According to r2SCAN+rVV10 with HSE06 band edges, a TiSi (001) [Pnma]/BaZnOS (010) [Cmcm] Schottky contact (remark: this method failed a lab check: a barrier's change between two metals on one substrate) has a Schottky barrier to the conduction band of 0.67 eV and a Schottky barrier to the valence band of 2.70 eV.
At the r2SCAN+rVV10 with HSE06 band edges level, a Ni3Sn4 (100) [C2/m]/WO3 (001) [P4/nmm] Schottky contact (remark: this method failed a lab check: a barrier's change between two metals on one substrate) shows a Schottky barrier to the conduction band of -0.675 eV and a Schottky barrier to the valence band of 2.34 eV.
At the r2SCAN+rVV10 with HSE06 band edges level, a HfN (100) [Fm-3m]/CuAlO2 (01-12) [R-3m] Schottky contact (remark: this method failed a lab check: a barrier's change between two metals on one substrate) shows a Schottky barrier to the conduction band of 0.885 eV and a Schottky barrier to the valence band of 2.61 eV.
At the r2SCAN+rVV10 with HSE06 band edges level, P6422 TaSi2(10-11) on Pnma Ca2Si(001) (remark: this method failed a lab check: a barrier's change between two metals on one substrate) shows a Schottky barrier to the conduction band of 0.25 eV and a Schottky barrier to the valence band of 0.42 eV.
At the r2SCAN with HSE06 band edges level, the interface between Pt5Ga3 and 4H-SiC (0001) (remark: this method failed its lab check) shows a Schottky barrier to the conduction band of 1.76 eV and a Schottky barrier to the valence band of 1.37 eV.
At the r2SCAN+rVV10 with HSE06 band edges level, a TiGe2 (111) [Fddd]/Ga2Te5 (101) [I4/m] Schottky contact (remark: this method failed a lab check: a barrier's change between two metals on one substrate) shows a Schottky barrier to the conduction band of 0.66 eV and a Schottky barrier to the valence band of 0.83 eV.
At the r2SCAN+rVV10 with HSE06 band edges level, a Co2Si (101) [Pnma]/YSF (0001) [P6_3/mmc] Schottky contact (remark: this method failed a lab check: a barrier's change between two metals on one substrate) shows a Schottky barrier to the conduction band of 1.89 eV and a Schottky barrier to the valence band of 1.64 eV.
At the r2SCAN with HSE06 band edges level, the interface between MgPd and 3C-SiC (001) (remark: this method failed its lab check) shows a Schottky barrier to the conduction band of 0.72 eV and a Schottky barrier to the valence band of 1.50 eV.
At the r2SCAN with HSE06 band edges level, the interface between PtSi and InAlAs2 (001) (remark: this method failed a lab check: a barrier's change between two contacts on one III–V crystal; this method failed a lab check: a barrier's change between two nitrides or other such compounds on Si or Ge) shows a Schottky barrier to the conduction band of 0.67 eV and a Schottky barrier to the valence band of 0.69 eV.
According to r2SCAN+rVV10 with HSE06 band edges, Cmcm YSi(010) on P42/n Ag4SiO4(101) (remark: this method failed a lab check: a barrier's change between two metals on one substrate) has a Schottky barrier to the conduction band of 0.584 eV and a Schottky barrier to the valence band of 1.21 eV.
At the r2SCAN with hybrid band edges level, the GaSb–a-Al0.6Lu0.4O1.5 interface (remark: a learned potential made the glass; this method failed its lab check) shows a conduction band discontinuity (insulator relative to the semiconductor) of 2.357 eV and a valence band discontinuity (hole barrier) of 3.603 eV.
According to r2SCAN+rVV10 with HSE06 band edges, Au (111)/GeO2 (100) (rutile type) has a Schottky barrier to the conduction band of -0.0342 eV.
At the r2SCAN+rVV10 with HSE06 band edges level, ML GaTe contacted by V (110) (remark: this method failed a lab check: a barrier's change between two contacts, against spectra) shows a Schottky barrier to the conduction band of 0.606 eV and a Schottky barrier to the valence band of 1.517 eV.
At the r2SCAN+rVV10 with HSE06 band edges level, a Pd2Si (10-10) [P-62m]/InGaSb2 (100) [P-4m2] [zincblende (110)] Schottky contact (remark: this method failed a lab check: a barrier's change between two metals on one substrate) shows a Schottky barrier to the conduction band of -0.11 eV and a Schottky barrier to the valence band of 0.22 eV.
According to r2SCAN+rVV10 with HSE06 band edges, a MoTe2 (001) [P2_1/m]/SrSiO3 (10-1) [C2/c] Schottky contact (remark: this method failed a lab check: a barrier's change between two metals on one substrate) has a Schottky barrier to the conduction band of 2.74 eV and a Schottky barrier to the valence band of 3.71 eV.
According to r2SCAN+rVV10 with HSE06 band edges, Fm-3m Pt(111) on P41212 SiO2(101) (remark: this method failed a lab check: a barrier's change between two metals on one substrate) has a Schottky barrier to the conduction band of 3.85 eV and a Schottky barrier to the valence band of 3.70 eV. When Pt on SiO2 (amorphous) is measured, the Schottky barrier for electrons is 4.3 eV (film, 300 K, photoelectric threshold, metal into oxide, internal photoemission).
According to r2SCAN with HSE06 band edges, ZrGe on CdTe(001) (remark: this method failed its lab check) has a Schottky barrier to the conduction band of 0.51 eV and a Schottky barrier to the valence band of 0.74 eV.
According to r2SCAN with HSE06 band edges, PtSi on InAlP2(001) (remark: this method failed a lab check: a barrier's change between two contacts on one III–V crystal; this method failed a lab check: a barrier's change between two nitrides or other such compounds on Si or Ge) has a Schottky barrier to the conduction band of 1.28 eV and a Schottky barrier to the valence band of 0.952 eV.
According to r2SCAN+rVV10 with HSE06 band edges, a Ti3InN (111) [Pm-3m]/SrGeTeO6 (0001) [P312] Schottky contact (remark: this method failed a lab check: a barrier's change between two metals on one substrate) has a Schottky barrier to the conduction band of 2.92 eV and a Schottky barrier to the valence band of 2.32 eV.
According to r2SCAN+rVV10 with HSE06 band edges, a LaCuO3 (01-12) [R-3c]/CaMg2Sb2 (0001) [P-3m1] Schottky contact (remark: this method failed a lab check: a barrier's change between two metals on one substrate) has a Schottky barrier to the conduction band of 0.48 eV and a Schottky barrier to the valence band of 0.70 eV.
According to r2SCAN with HSE06 band edges, the interface between NiSi and Si (001), with segregated Au (remark: this method failed its lab check) has a Schottky barrier to the conduction band of 0.59 eV and a Schottky barrier to the valence band of 0.53 eV.
According to r2SCAN with HSE06 band edges, TaIr on diamond(111) (remark: this method failed its lab check) has a Schottky barrier to the conduction band of 4.18 eV and a Schottky barrier to the valence band of 1.12 eV.
At the r2SCAN+rVV10 with HSE06 band edges level, a Na (100) [Im-3m]/MgF2 (100) [P4_2/mnm] Schottky contact, fit 4 (remark: this method failed a lab check: a barrier's change between two metals on one substrate) shows a Schottky barrier to the conduction band of 1.16 eV and a Schottky barrier to the valence band of 8.47 eV.
According to r2SCAN with HSE06 band edges, the interface between Cu and BeTe (110) (remark: this method failed a lab check: a barrier's change between two contacts on one III–V crystal; this method failed a lab check: a barrier's change between two nitrides or other such compounds on Si or Ge) has a Schottky barrier to the conduction band of 1.77 eV and a Schottky barrier to the valence band of 0.64 eV.
According to r2SCAN+rVV10 with HSE06 band edges, Hf (0001)/HfO2 (001) (tetragonal zirconia type) has a Schottky barrier to the conduction band of 1.53 eV. In experiments on Hf on HfO2, the Schottky barrier for electrons is 2.15 eV (passive or anodic film on its parent metal, in electrolyte, internal photoemission).
At the r2SCAN with HSE06 band edges level, the interface between RhO2 and ZnO (000-1) (remark: this method failed its lab check) shows a Schottky barrier to the conduction band of -0.01 eV and a Schottky barrier to the valence band of 2.51 eV.
At the r2SCAN+rVV10 with HSE06 band edges level, Pm-3m ScPd3(100) on F-43m SiC(110) (remark: this method failed a lab check: a barrier's change between two metals on one substrate) shows a Schottky barrier to the conduction band of 0.84 eV and a Schottky barrier to the valence band of 1.39 eV.
According to r2SCAN with HSE06 band edges, the interface between PtZn and β-Ga2O3 (010) (remark: this method failed its lab check) has a Schottky barrier to the conduction band of 0.46 eV and a Schottky barrier to the valence band of 3.72 eV.
At the r2SCAN+rVV10 with HSE06 band edges level, a Tm (10-10) [P6_3/mmc]/Sr3Ti2O7 (001) [I4/mmm] Schottky contact (remark: this method failed a lab check: a barrier's change between two metals on one substrate; 4f levels left out) shows a Schottky barrier to the conduction band of 0.0288 eV and a Schottky barrier to the valence band of 3.42 eV.
According to r2SCAN+rVV10 with HSE06 band edges, I41/amd YSi2(101) on I-42d AgInTe2(110) (remark: this method failed a lab check: a barrier's change between two metals on one substrate) has a Schottky barrier to the conduction band of -0.17 eV and a Schottky barrier to the valence band of 0.97 eV.
At the r2SCAN+rVV10 with HSE06 band edges level, Fm-3m CoSi2(111) on Cm ScAl3N4(010) [wurtzite (11-20)] (remark: this method failed a lab check: a barrier's change between two metals on one substrate) shows a Schottky barrier to the conduction band of 1.87 eV and a Schottky barrier to the valence band of 3.17 eV.
According to r2SCAN with hybrid band edges, amorphous BeZrO3 on GaN (remark: a learned potential made the glass; this method failed a lab check: barrier for electrons) has a conduction band discontinuity (insulator relative to the semiconductor) of 1.714 eV.